Q: What does a thermal average over PBEsol's bands (fitted to HSE06's) give for zinc-blende InP (space group F-43m)?
A: The electron conductivity effective mass (HSE06) is 0.104 m_e.